Simulation summary

1. monoclinic HgNb2O6 [C2/m, #12]: r2SCAN (remark: with a line 90% as strong at 292 cm⁻¹) strongest Raman line between 120 and 400 cm⁻¹ 258 cm⁻¹